Simulation summary

* CdPu4O12 (space group C2/m): r2SCAN+U calculated E_gap 0.7 eV
* Ca(N3)2 (space group Fddd): r²SCAN elastic constant C11 113 GPa, elastic constant C12 57.2 GPa, elastic constant C13 22.8 GPa, elastic constant C22 101 GPa, elastic constant C23 27.9 GPa, elastic constant C33 64.5 GPa
* C14H22Cd2N6O12 (space group No. 2): r2SCAN+rVV10 G-modulus 8.3 GPa, Young's modulus of elasticity 22.0 GPa, Poisson ratio 0.33, ρ 2.21 g/cm³, bulk modulus −V(∂P/∂V) 19.8 GPa, universal elastic anisotropy index 2.3
* InGaO3 II, Hg atom occupying an In lattice site (Hg_{In}), 1 in 8: SevenNet-l3i5 (machine-learned potential) substitutional energy 4.1 eV